Formula & Space group & Theory & Light transmittance τ_v of a layer of thickness 10 nm under daylight illumination [%] & Negative of the ratio of the real to the imaginary part of the permittivity at 633 nm & Reflectance at 633 nm [%] & Reflectance contrast between polarisations at 633 nm [points] & Imaginary part of the interband dielectric function averaged over 800–2500 nm & Average C_abs/V of a small sphere in water (λ = 700–1350 nm) [μm² per μm³] \\
\hline
monoclinic Ca8Mn3N8 & C2/m & r²SCAN & 63 & 0.00 & 24 & 6 & 2.6 & 3.8 \\